When Sr2GaSn3 (space group Cm) is calculated with r²SCAN, the conventional cell volume is 361.1 Å³ and the number of atoms in the cell is 12.
When CsTlIn2Te4 (space group I422) is calculated with r²SCAN, the conventional cell volume is 596.5 Å³ and the number of atoms in the cell is 16.
We ran r²SCAN on Ba5Se4Te (space group I4/m) and found that its conventional cell volume is 762.9 Å³, its number of atoms in the cell is 20 and its volume per atom is 38.15 Å³.
We ran PBE+U on HoMnO3 (space group P63cm) and found that its conventional cell volume (Z = 6) is 382.8 Å³.
We ran r²SCAN on Y5Sc5Sn6 (space group Amm2) and found that its conventional cell volume is 826.2 Å³ and its number of formula units Z is 2.
We ran r²SCAN on PbZnCd2Se2Te2 (space group Cm) and found that its conventional cell volume is 499.2 Å³ and its number of atoms in the cell is 16.
We ran r²SCAN on Fe6Co (space group I4/mmm) and found that its conventional cell volume (14 atoms) is 162.3 Å³.
We ran GGA-PBEsol on SrAg2Si2 (space group I4/mmm) and found that its conventional cell volume (Z = 2) is 195.4 Å³ and its volume per atom is 19.54 Å³.
When Rh2Ge (space group Pnma) is calculated with r²SCAN, the conventional cell volume is 166.9 Å³ and the number of atoms in the cell is 12.
We ran N12 on CaMn2P2 (space group P-3m1) and found that its conventional cell volume (Z = 1) is 78.69 Å³ and its volume per atom is 15.74 Å³.
We ran HSE06+D3 on ZrS3 (space group P21/m) and found that its conventional cell volume is 158.2 Å³ and its number of formula units Z is 2.
When LiNiVO4 (space group P4122) is calculated with r2SCAN+U, the conventional cell volume is 275.2 Å³, the number of atoms in the cell is 28 and the volume per atom is 9.830 Å³.